Y2Si (C2/m) / r2SCAN / unit cell volume (Z = 4): 309.4 Å³
V(OH)2 (P-3m1) / r2SCAN+U / unit cell volume: 41.85 Å³ / number of formula units Z: 1
Ga4P3N (Cm) / PBE / unit cell volume (Z = 2): 294.5 Å³
Ba4Pd2ZrO8 (Immm) / HSE06 / volume of the unit cell (Z = 2): 490.5 Å³ / volume per atom: 16.35 Å³
SrPb7Ti8O24 (Pm-3m) / HSE06 / unit cell volume (40 atoms): 481.6 Å³
Zn4InPbSi2As8 (Amm2) / PBEsol / conventional cell volume (Z = 2): 745.9 Å³ / volume per atom: 23.31 Å³
Li2ZrTiRh2Sn2 (P-4m2) / r2SCAN / unit cell volume: 128.4 Å³ / number of formula units Z: 1 / volume per atom: 16.05 Å³
Mg4SeTe3 (R3m) / PBEsol / unit cell volume (hexagonal axes): 755.3 Å³ / number of formula units Z: 3 / volume per atom: 31.47 Å³
Ce4O3N (Pm-3m) / r2SCAN / cell volume (Z = 1): 127.6 Å³
Na2AuBi (Cmcm) / r2SCAN / unit cell volume (16 atoms): 424.3 Å³
WRh (P4/nmm) / PET-OMAD-S (machine-learned potential) / cell volume V: 117.0 Å³ / number of formula units Z: 4
Ba6PdAg5 (Cmmm) / r2SCAN+D3(BJ)-ATM / unit-cell volume (Z = 2): 773.8 Å³
BiScO3 (P63/mmc) / MACE-MPA-0 (machine-learned potential) / unit cell volume (10 atoms): 149.1 Å³ / volume per atom: 14.91 Å³
Ta2WMo6 (C2/m) / MACE-MPA-0 (machine-learned potential) / cell volume: 292.3 Å³ / number of atoms in the cell: 18
LaAuTe2 (R-3m) / PBEsol / volume of the conventional unit cell (hexagonal axes, 12 atoms): 350.4 Å³ / volume per atom: 29.20 Å³
K2NaCo(NO2)6 (Fm-3) / r2SCAN+U / unit cell volume (Z = 4): 1057 Å³
InBr (Fm-3m) / r2SCAN / conventional cell volume (Z = 4): 291.0 Å³ / volume per atom: 36.37 Å³
L12 Fe3Ni (Pm-3m) / EAM (force field) / unit-cell volume (4 atoms): 46.38 Å³
La2GaTe (Cmcm) / PBEsol / cell volume: 482.3 Å³ / number of formula units Z: 4 / volume per atom: 30.14 Å³
orthorhombic LuFeO3 / r2SCAN / unit cell volume (20 atoms): 220.2 Å³
Ga3AlN3Sb (R3m) / PET-OMat-S (machine-learned potential) / volume of the conventional unit cell (hexagonal axes): 366.3 Å³ / number of formula units Z: 3
Ni3PdInBi (P-6m2) / HSE06 / volume of the conventional unit cell (Z = 1): 92.20 Å³ / volume per atom: 15.37 Å³
ZrHg3 (Pm-3m) / r2SCAN / unit cell volume (Z = 1): 85.64 Å³ / volume per atom: 21.41 Å³
orthorhombic As / PBE+D3 / cell volume V (8 atoms): 187.5 Å³ / volume per atom: 23.43 Å³
Ca4Fe4P4CN3 (I4mm) / PET-OMat-S (machine-learned potential) / volume of the conventional unit cell (32 atoms): 440.8 Å³
Mg4Au3 (R-3m) / r2SCAN / unit cell volume (hexagonal axes, Z = 3): 401.5 Å³
Zn7Se6Te (R3m) / PBEsol / unit-cell volume (hexagonal axes, Z = 3): 973.3 Å³
Sn3Te2Se (Immm) / r2SCAN+rVV10 / unit cell volume: 361.0 Å³ / number of atoms in the cell: 12 / volume per atom: 30.08 Å³
C4GeSi7 (P3m1) / GFN1-xTB (tight binding) / cell volume (12 atoms): 185.5 Å³ / volume per atom: 15.46 Å³
Al2O2(CN2) (Cmc21) / r2SCAN+rVV10 / unit-cell volume: 390.0 Å³ / number of atoms in the cell: 28
Ta2Te (P21/m) / r2SCAN / cell volume (12 atoms): 246.6 Å³
Sn4TiSSe9 (P3m1) / rVV10 / unit cell volume: 389.3 Å³ / number of atoms in the cell: 15